{"compound": "Al3O3(PO4)", "space_group": "R3m", "system": "holes", "method": "r²SCAN + SOC", "S at carrier concentration 1e+18 cm⁻³ and T = 600 K [uV/K]": 816, "S at carrier concentration 1e+19 cm⁻³ and T = 600 K [uV/K]": 618, "S at carrier concentration 1e+20 cm⁻³ and T = 600 K [uV/K]": 420, "S at carrier concentration 1e+21 cm⁻³ and T = 600 K [uV/K]": 226}